Calculated properties

At the r2SCAN meta-GGA level, SnNb4GeC2 in P-6m2 shows a D(E_F) of 0.49 per eV per atom.

According to r2SCAN+rVV10, YAlSe3 in Ama2 has a net spin moment of 0.00 μB/atom.

At the r2SCAN meta-GGA level, B2 CuPd in Pm-3m (remark: without LO-TO splitting) shows a highest Γ-point phonon frequency of 213 cm⁻¹.

At the r2SCAN meta-GGA level, PdYAs in Pnma shows an RMS atomic displacement (Y, a axis, 298 K) of 0.074 Å, a root mean square displacement (RMSD) of Y along the crystallographic b axis at 298 K of 0.075 Å, an Y c-axis RMS displacement at 298 K of 0.074 Å, an RMS atomic displacement (Pd, a axis, 298 K) of 0.119 Å, a root mean square displacement (RMSD) of Pd along the crystallographic b axis at 298 K of 0.099 Å and a Pd c-axis RMS displacement at 298 K of 0.088 Å.

At the r2SCAN meta-GGA level, CuAsS(011) surface in Pbcn shows a surface energy per unit area of 0.45 J/m^2.

According to r2SCAN meta-GGA, LaPd3 on a Ge(100) substrate has an interfacial energy of -0.06 J/m^2.

At the SevenNet-0 (machine-learned potential) level, GaCoHf4 in P4/mcc shows a lowest zone-centre optic mode frequency (negative when imaginary) of 61.03 cm⁻¹.

According to r2SCAN+rVV10, BiNa2Cs4As in P-6m2 has a ΔE_f of -0.50 eV per atom.

According to r2SCAN meta-GGA, Ba2CuTaS5 in Cmc21 has a resistivity–mean free path product along the worst axis of 616 ×10⁻¹⁶ Ω m².

According to r2SCAN meta-GGA, In4PtPd3Sr2 in P-4m2 has an average Bader volume per Sr atom of 19.9 Å^3, an average Bader volume per Pd atom of 25.9 Å^3, an average Bader volume per Pt atom of 27.5 Å^3 and an average Bader volume per In atom of 22.5 Å^3.

According to PET-OMat-S (machine-learned potential), CaPb2SnTe4 in P2/m (+2.4% uniaxial strain along [001]) has a lowest zone-centre optic mode frequency (negative when imaginary) of -26.28 cm⁻¹.

According to MACE-MPA-0 (machine-learned potential), CuFeNi4 in Pmmm (remark: without LO-TO splitting) has a highest Γ-point phonon frequency of 251 cm⁻¹.